DFT results

formula	symmetry	functional	hyperbolic window width [eV]	mean interband ε″ (800–2500 nm)
ScAl2Ge	P4/mmm	r2SCAN	0.00	56
tetragonal Mg-In compound Mg5In4	I4/mmm, #139	r2SCAN	0.00	67
orthorhombic Ba-Zn-Ga compound BaZn4Ga2	Cmmm, #65	r2SCAN	0.00	31
monoclinic La-Au-Al compound La2Au2Al3	C2/m, #12	r2SCAN	0.00	44
tetragonal La-Pt-Bi compound La2Pt2Bi	P4/mbm, #127	r²SCAN+rVV10	0.00	29
monoclinic La6AsP3S2	C2/m, #12	r²SCAN+rVV10	0.00	0.60
hexagonal strontium palladium antimonide (SrPd6Sb4)	P-6m2, #187	r2SCAN	0.00	41
Zr2RhCu	P21/m	r2SCAN	0.00	44